DFT results

compound; symmetry; method; colour CIELAB (L*); colour CIELAB (a*); colour CIELAB (b*); colour CIELAB (C*)
CaLaSn; I4/mmm; r2SCAN; 74; 2; -1; 2
InSiV6; Pm-3; r2SCAN; 81; 0.00; 1; 1